Calculations on TiTaZn2 in P4/mmm with r²SCAN yield an unscreened Drude ħω_p of 5.21 eV, a smallest principal value of unscreened ħω_p of 3.66 eV, a first (lowest) plasmon energy of 16.36 eV, a fraction of incident sunlight absorbed by an opaque specimen of 43 %, a visible light transmission (VLT) through a 10 nm film of 25 % and a width of the energy range where the principal components of Re ε differ in sign of 0.00 eV.
Calculations on the Lu-Ni-Sn compound Lu$_{2}$NiSn$_{6}$ in Cmmm, no. 65 with r²SCAN yield an unscreened Drude ħω_p of 4.74 eV, a smallest principal value of unscreened ħω_p of 2.99 eV, a first (lowest) plasmon energy of 14.47 eV, a plasmonic quality factor −ε$_{1}$/ε$_{2}$ at 633 nm of 0.23, a fraction of incident sunlight absorbed by an opaque specimen of 36 % and a visible light transmission (VLT) through a 10 nm film of 19 %.
With r²SCAN, we obtain for EuCo2Ga3 in Cmcm an unscreened Drude ħω_p of 1.77 eV, a smallest principal value of unscreened ħω_p of 1.59 eV, a first (lowest) plasmon energy of 14.64 eV, a fraction of incident sunlight absorbed by an opaque specimen of 47 %, a visible light transmission (VLT) through a 10 nm film of 25 % and a width of the energy range where the principal components of Re ε differ in sign of 0.00 eV.
Calculations on the Mn-Co compound MnCo$_{5}$ in Cmmm, no. 65 with r²SCAN yield an unscreened Drude ħω_p of 6.35 eV, a smallest principal value of unscreened ħω_p of 5.88 eV, a first (lowest) plasmon energy of 15.53 eV, a fraction of incident sunlight absorbed by an opaque specimen of 35 %, a visible light transmission (VLT) through a 10 nm film of 20 % and a width of the energy range where the principal components of Re ε differ in sign of 0.00 eV.
Calculations on Hf$_{2}$Zr$_{3}$N$_{4}$ (hafnium zirconium nitride) in P-3m1, no. 164 with r²SCAN yield an unscreened Drude ħω_p of 3.98 eV, a smallest principal value of unscreened ħω_p of 3.71 eV, a first (lowest) plasmon energy of 16.28 eV, a plasmonic quality factor −ε$_{1}$/ε$_{2}$ at 633 nm of 0.82, a fraction of incident sunlight absorbed by an opaque specimen of 36 % and a visible light transmission (VLT) through a 10 nm film of 44 %.
Calculations on Mg8AuGa2 in C2/m with r²SCAN yield an unscreened Drude ħω_p of 5.27 eV, a smallest principal value of unscreened ħω_p of 5.08 eV, a first (lowest) plasmon energy of 11.84 eV, a plasmonic quality factor −ε$_{1}$/ε$_{2}$ at 633 nm of 0.62, a fraction of incident sunlight absorbed by an opaque specimen of 26 % and a visible light transmission (VLT) through a 10 nm film of 13 %.
Calculations on TiVIr2 in P4/mmm with r²SCAN yield an unscreened Drude ħω_p of 4.82 eV, a first (lowest) plasmon energy of 12.90 eV, a fraction of incident sunlight absorbed by an opaque specimen of 40 %, a visible light transmission (VLT) through a 10 nm film of 12 % and an average interband ε₂ between 800 and 2500 nm of 33.
With r²SCAN, we obtain for the Y-Ni-Sn compound Y$_{2}$NiSn$_{4}$ in Amm2, no. 38 an unscreened Drude ħω_p of 3.98 eV, a smallest principal value of unscreened ħω_p of 2.95 eV, a first (lowest) plasmon energy of 13.97 eV, a fraction of incident sunlight absorbed by an opaque specimen of 44 %, a visible light transmission (VLT) through a 10 nm film of 22 % and a width of the energy range where the principal components of Re ε differ in sign of 0.00 eV.
Calculations on MgPtIn in P-62m with r²SCAN yield an unscreened Drude ħω_p of 5.40 eV, a smallest principal value of unscreened ħω_p of 5.22 eV, a first (lowest) plasmon energy of 11.92 eV, a plasmonic quality factor −ε$_{1}$/ε$_{2}$ at 633 nm of 1.1, a fraction of incident sunlight absorbed by an opaque specimen of 26 % and a visible light transmission (VLT) through a 10 nm film of 27 %.
With r²SCAN, we obtain for the Ti-Pd-Au compound Ti$_{2}$Pd$_{4}$Au$_{3}$ in C2/m, no. 12 an unscreened Drude ħω_p of 3.15 eV, a smallest principal value of unscreened ħω_p of 2.73 eV, a fraction of incident sunlight absorbed by an opaque specimen of 42 %, a visible light transmission (VLT) through a 10 nm film of 16 %, a width of the energy range where the principal components of Re ε differ in sign of 0.00 eV and an average interband ε₂ between 800 and 2500 nm of 32.
With r²SCAN, we obtain for LaAu4Sn6 in I-42m an unscreened Drude ħω_p of 2.73 eV, a smallest principal value of unscreened ħω_p of 2.65 eV, a first (lowest) plasmon energy of 11.59 eV, a plasmonic quality factor −ε$_{1}$/ε$_{2}$ at 633 nm of 0.32, a fraction of incident sunlight absorbed by an opaque specimen of 33 % and a visible light transmission (VLT) through a 10 nm film of 15 %.
Calculations on the Sr-Y-Ag compound SrY$_{4}$Ag$_{5}$ in P4/mmm, no. 123 with r²SCAN yield an unscreened Drude ħω_p of 4.25 eV, a smallest principal value of unscreened ħω_p of 3.22 eV, a first (lowest) plasmon energy of 11.17 eV, a plasmonic quality factor −ε$_{1}$/ε$_{2}$ at 633 nm of 0.67, a fraction of incident sunlight absorbed by an opaque specimen of 38 % and a visible light transmission (VLT) through a 10 nm film of 56 %.
Calculations on the Mg-In-Bi compound Mg$_{2}$In$_{2}$Bi in P-1, no. 2 with r2SCAN+rVV10 yield an unscreened Drude ħω_p of 7.18 eV, a smallest principal value of unscreened ħω_p of 6.69 eV, a first (lowest) plasmon energy of 11.32 eV, a plasmonic quality factor −ε$_{1}$/ε$_{2}$ at 633 nm of 0.87, a fraction of incident sunlight absorbed by an opaque specimen of 21 % and a visible light transmission (VLT) through a 10 nm film of 13 %.
With r²SCAN, we obtain for Hf$_{6}$Sn$_{2}$Si (hafnium tin silicide) in P-62m, no. 189 an unscreened Drude ħω_p of 2.91 eV, a smallest principal value of unscreened ħω_p of 1.84 eV, a first (lowest) plasmon energy of 17.25 eV, a fraction of incident sunlight absorbed by an opaque specimen of 46 %, a visible light transmission (VLT) through a 10 nm film of 22 % and a width of the energy range where the principal components of Re ε differ in sign of 0.00 eV.
Calculations on Cu$_{3}$SiSe$_{4}$ in I-42m, no. 121 with r²SCAN yield an unscreened Drude ħω_p of 2.75 eV, a smallest principal value of unscreened ħω_p of 2.68 eV, a first (lowest) plasmon energy of 1.33 eV, a transparency bandwidth above the plasmon resonance of 0.00 eV, a fraction of incident sunlight absorbed by an opaque specimen of 70 % and a visible light transmission (VLT) through a 10 nm film of 78 %.
Calculations on the V-Cr-Ir compound V$_{3}$CrIr$_{4}$ in Cmmm, no. 65 with r²SCAN yield an unscreened Drude ħω_p of 4.19 eV, a smallest principal value of unscreened ħω_p of 3.85 eV, a first (lowest) plasmon energy of 12.57 eV, a fraction of incident sunlight absorbed by an opaque specimen of 37 %, a visible light transmission (VLT) through a 10 nm film of 11 % and a width of the energy range where the principal components of Re ε differ in sign of 0.00 eV.
With r²SCAN, we obtain for La$_{2}$Ir$_{3}$AlSi$_{4}$ (lanthanum iridium aluminum silicide) in P-4m2, no. 115 an unscreened Drude ħω_p of 4.07 eV, a smallest principal value of unscreened ħω_p of 2.23 eV, a first (lowest) plasmon energy of 16.06 eV, a plasmonic quality factor −ε$_{1}$/ε$_{2}$ at 633 nm of 0.13, a fraction of incident sunlight absorbed by an opaque specimen of 44 % and a visible light transmission (VLT) through a 10 nm film of 35 %.
With r2SCAN+rVV10, we obtain for Cs$_{2}$HgI (cesium mercury iodide) in Cmcm, no. 63 an unscreened Drude ħω_p of 2.27 eV, a smallest principal value of unscreened ħω_p of 0.30 eV, a first (lowest) plasmon energy of 1.88 eV, a transparency bandwidth above the plasmon resonance of 1.17 eV, a fraction of incident sunlight absorbed by an opaque specimen of 75 % and a visible light transmission (VLT) through a 10 nm film of 85 %.
Calculations on the Au-In compound Au$_{4}$In in Imma, no. 74 with r²SCAN yield an unscreened Drude ħω_p of 6.87 eV, a smallest principal value of unscreened ħω_p of 5.67 eV, a plasmonic quality factor −ε$_{1}$/ε$_{2}$ at 633 nm of 0.96, a fraction of incident sunlight absorbed by an opaque specimen of 24 %, a visible light transmission (VLT) through a 10 nm film of 27 % and a width of the energy range where the principal components of Re ε differ in sign of 0.00 eV.
Calculations on Y8PtGa2 in C2/m with r²SCAN yield an unscreened Drude ħω_p of 1.76 eV, a smallest principal value of unscreened ħω_p of 1.63 eV, a first (lowest) plasmon energy of 12.60 eV, a plasmonic quality factor −ε$_{1}$/ε$_{2}$ at 633 nm of 0.14, a fraction of incident sunlight absorbed by an opaque specimen of 44 % and a visible light transmission (VLT) through a 10 nm film of 30 %.
With r²SCAN, we obtain for NpMn$_{2}$Ge$_{2}$ (neptunium manganese germanide) in I4/mmm, no. 139 an unscreened Drude ħω_p of 1.69 eV, a first (lowest) plasmon energy of 15.78 eV, a fraction of incident sunlight absorbed by an opaque specimen of 50 %, a visible light transmission (VLT) through a 10 nm film of 26 % and an average interband ε₂ between 800 and 2500 nm of 29.
Calculations on Hf$_{3}$TaC$_{2}$As$_{2}$ in P3m1, no. 156 with r²SCAN yield an unscreened Drude ħω_p of 3.63 eV, a smallest principal value of unscreened ħω_p of 2.86 eV, a first (lowest) plasmon energy of 20.52 eV, a fraction of incident sunlight absorbed by an opaque specimen of 49 %, a visible light transmission (VLT) through a 10 nm film of 31 % and a width of the energy range where the principal components of Re ε differ in sign of 0.00 eV.
Calculations on Y$_{4}$Ga$_{2}$Si$_{5}$ (yttrium gallium silicide) in P2/m, no. 10 with r²SCAN yield an unscreened Drude ħω_p of 3.78 eV, a smallest principal value of unscreened ħω_p of 3.30 eV, a first (lowest) plasmon energy of 15.10 eV, a fraction of incident sunlight absorbed by an opaque specimen of 45 %, a visible light transmission (VLT) through a 10 nm film of 20 % and a width of the energy range where the principal components of Re ε differ in sign of 0.00 eV.
With r²SCAN, we obtain for the Y-Zr-In compound Y$_{2}$ZrIn$_{3}$ in P4/mmm, no. 123 an unscreened Drude ħω_p of 3.96 eV, a smallest principal value of unscreened ħω_p of 3.03 eV, a first (lowest) plasmon energy of 13.01 eV, a fraction of incident sunlight absorbed by an opaque specimen of 47 %, a visible light transmission (VLT) through a 10 nm film of 25 % and a width of the energy range where the principal components of Re ε differ in sign of 0.00 eV.
Calculations on SrYGe$_{3}$ (strontium yttrium germanide) in Cmcm, no. 63 with r²SCAN yield an unscreened Drude ħω_p of 2.94 eV, a smallest principal value of unscreened ħω_p of 2.10 eV, a first (lowest) plasmon energy of 13.82 eV, a fraction of incident sunlight absorbed by an opaque specimen of 51 %, a visible light transmission (VLT) through a 10 nm film of 35 % and a width of the energy range where the principal components of Re ε differ in sign of 0.00 eV.
Calculations on Sc$_{2}$NiGe (scandium nickel germanide) in P2$_{1}$/m, no. 11 with r²SCAN yield an unscreened Drude ħω_p of 1.93 eV, a smallest principal value of unscreened ħω_p of 0.87 eV, a first (lowest) plasmon energy of 15.28 eV, a fraction of incident sunlight absorbed by an opaque specimen of 45 %, a visible light transmission (VLT) through a 10 nm film of 26 % and a width of the energy range where the principal components of Re ε differ in sign of 0.00 eV.
With r²SCAN, we obtain for Y$_{6}$RuS$_{4}$ (yttrium ruthenium sulfide) in Cmcm, no. 63 an unscreened Drude ħω_p of 2.16 eV, a smallest principal value of unscreened ħω_p of 1.61 eV, a first (lowest) plasmon energy of 13.18 eV, a plasmonic quality factor −ε$_{1}$/ε$_{2}$ at 633 nm of 0.15, a fraction of incident sunlight absorbed by an opaque specimen of 47 % and a visible light transmission (VLT) through a 10 nm film of 46 %.
With r²SCAN, we obtain for the Rh-Mn-In compound Rh$_{2}$MnIn in P4/mmm, no. 123 an unscreened Drude ħω_p of 4.57 eV, a smallest principal value of unscreened ħω_p of 4.42 eV, a first (lowest) plasmon energy of 12.81 eV, a fraction of incident sunlight absorbed by an opaque specimen of 46 %, a visible light transmission (VLT) through a 10 nm film of 28 % and a width of the energy range where the principal components of Re ε differ in sign of 0.00 eV.
Calculations on Ca$_{2}$Pd$_{7}$ZnP$_{3}$ (calcium palladium zinc phosphide) in I-4m2, no. 119 with r²SCAN yield an unscreened Drude ħω_p of 3.15 eV, a smallest principal value of unscreened ħω_p of 1.18 eV, a first (lowest) plasmon energy of 13.22 eV, a fraction of incident sunlight absorbed by an opaque specimen of 41 %, a visible light transmission (VLT) through a 10 nm film of 28 % and a width of the energy range where the principal components of Re ε differ in sign of 0.03 eV.
Calculations on Sc3IrAl3Ge2 in P-62m with r²SCAN yield an unscreened Drude ħω_p of 2.78 eV, a smallest principal value of unscreened ħω_p of 2.64 eV, a first (lowest) plasmon energy of 16.64 eV, a fraction of incident sunlight absorbed by an opaque specimen of 52 %, a visible light transmission (VLT) through a 10 nm film of 22 % and a width of the energy range where the principal components of Re ε differ in sign of 0.00 eV.
Calculations on Mg3Rh3Zn2B in P-62m with r²SCAN yield an unscreened Drude ħω_p of 3.99 eV, a first (lowest) plasmon energy of 14.93 eV, a fraction of incident sunlight absorbed by an opaque specimen of 46 %, a visible light transmission (VLT) through a 10 nm film of 26 %, a width of the energy range where the principal components of Re ε differ in sign of 0.00 eV and an average interband ε₂ between 800 and 2500 nm of 26.
Calculations on CrSnSeF$_{2}$ in P4/mmm, no. 123 with r²SCAN yield an unscreened Drude ħω_p of 1.86 eV, a smallest principal value of unscreened ħω_p of 1.77 eV, a first (lowest) plasmon energy of 2.53 eV, a transparency bandwidth above the plasmon resonance of 0.00 eV and a fraction of incident sunlight absorbed by an opaque specimen of 54 %.